Calculated properties

Within AMSET, without screening, in r2SCAN with spin-orbit coupling, orthorhombic Mg3BiSb5 [I212121] (temperature: 900, carriers: electrons, doping: 19) is found to have an n-type carrier mobility at 900 K computed with AMSET of 58 cm²/Vs, a Seebeck coefficient calculated with AMSET at 900 K and an electron concentration of 10¹⁹ cm⁻³ of -436 uV/K and a maximum n-type power factor at 900 K (AMSET) of 44.3 μW/(cm K²).

ScGaTe3 [Cmc21] was studied in AMSET without the carriers' screening of phonons (r2SCAN's bands fitted to HSE06's, with spin-orbit coupling), where its n-type carrier mobility at 900 K computed with AMSET equals 20 cm²/Vs, its maximum n-type power factor at 900 K (AMSET) equals 20.5 μW/(cm K²), its Seebeck coefficient calculated with AMSET at 900 K and an electron concentration of 10¹⁹ cm⁻³ equals -407 uV/K, its ZT at optimal n-type doping (T = 900 K, assumed κ_L) equals 1.12, its electron mobility μ_e at 900 K along the second-highest-mobility axis (AMSET) equals 27 cm²/Vs and its inverse electron lifetime due to polar phonons in the impurity-free crystal at 900 K equals 147.2 per ps.